Computed values

According to HSE12s, Al₁₀CoNi₃Ti₂ (Amm2, orthorhombic) has a cell volume (32 atoms) of 432.3 Å³.
At the PET-OMat-S (machine-learned potential) level, CuLaPdZn (R3m, rhombohedral) shows a cell volume (hexagonal axes) of 244.8 Å³, a number of atoms in the cell of 12 and a volume per atom of 20.40 Å³.
According to DFT-LDA, AlLiPtTi (F4̄3m, cubic) has a cell volume (16 atoms) of 218.8 Å³.
At the r2SCAN+rVV10 level, La₃Sb₂Y (Ibam, orthorhombic) shows a cell volume (Z = 4) of 768.5 Å³ and a volume per atom of 32.02 Å³.